First-principles data

TbZrSb [#139] was studied in r²SCAN+rVV10 (remark: has imaginary modes), where its most imaginary phonon frequency equals -10 cm-1 and its highest phonon frequency equals 221 cm-1. Within r²SCAN, AgCuP2O6 [#15] (remark: has imaginary modes) is found to have a most imaginary phonon frequency of -28 cm-1, a highest phonon frequency of 1324 cm-1 and a highest longitudinal phonon frequency at gamma of 1324 cm-1. Within r²SCAN+rVV10, SrSnSeS [#25] (remark: has imaginary modes) is found to have a most imaginary phonon frequency of -57 cm-1, a highest phonon frequency of 242 cm-1 and a highest longitudinal phonon frequency at gamma of 231 cm-1. Nd3TaO7 [#63] was studied in r²SCAN (remark: has imaginary modes), where its most imaginary phonon frequency equals -75 cm-1 and its highest phonon frequency equals 873 cm-1. Within r²SCAN, Sr4Al6CrO16 [#119] (remark: has imaginary modes) is found to have a most imaginary phonon frequency of -67 cm-1, a highest phonon frequency of 1004 cm-1 and a highest longitudinal phonon frequency at gamma of 992 cm-1. Within r²SCAN, Ca2Ti3O8 [#186] (remark: has imaginary modes) is found to have a most imaginary phonon frequency of -105 cm-1, a highest phonon frequency of 731 cm-1 and a highest longitudinal phonon frequency at gamma of 731 cm-1. thortveitite-type Sc2Ge2O7 [#12] was studied in r²SCAN (remark: has imaginary modes), where its most imaginary phonon frequency equals -44 cm-1, its highest phonon frequency equals 1078 cm-1 and its highest longitudinal phonon frequency at gamma equals 1077 cm-1. Sr4ScMoO8 [P2/m] was studied in r²SCAN+U (remark: has imaginary modes), where its most imaginary phonon frequency equals -432 cm-1 and its highest phonon frequency equals 853 cm-1. Within r²SCAN, SrGaNbO5 [#15] (remark: has imaginary modes) is found to have a most imaginary phonon frequency of -41 cm-1 and a highest phonon frequency of 886 cm-1. BiAlF6 [#148] was studied in r²SCAN (remark: has imaginary modes), where its most imaginary phonon frequency equals -36 cm-1, its highest phonon frequency equals 695 cm-1 and its highest longitudinal phonon frequency at gamma equals 692 cm-1. Within r²SCAN+rVV10, VPS4 [#12] (remark: has imaginary modes) is found to have a most imaginary phonon frequency of -126 cm-1, a highest phonon frequency of 598 cm-1 and a highest longitudinal phonon frequency at gamma of 598 cm-1. Within r²SCAN, Rb2BaCr2O8 [#166] (remark: has imaginary modes) is found to have a most imaginary phonon frequency of -26 cm-1, a highest phonon frequency of 985 cm-1 and a highest longitudinal phonon frequency at gamma of 984 cm-1. Ge2MoO6 [#15] was studied in r²SCAN+U (remark: has imaginary modes), where its most imaginary phonon frequency equals -58 cm-1, its highest phonon frequency equals 1001 cm-1 and its highest longitudinal phonon frequency at gamma equals 1001 cm-1. BaBi3 [Pm-3m] was studied in r²SCAN+rVV10 (remark: has imaginary modes), where its most imaginary phonon frequency equals -17 cm-1 and its highest phonon frequency equals 112 cm-1. Within r²SCAN+rVV10, NaOH [#11] (remark: has imaginary modes) is found to have a most imaginary phonon frequency of -176 cm-1, a highest phonon frequency of 3780 cm-1 and a highest longitudinal phonon frequency at gamma of 3780 cm-1. Mg2AsPO7 [Cm] was studied in r²SCAN (remark: has imaginary modes), where its most imaginary phonon frequency equals -32 cm-1, its highest phonon frequency equals 1162 cm-1 and its highest longitudinal phonon frequency at gamma equals 1162 cm-1.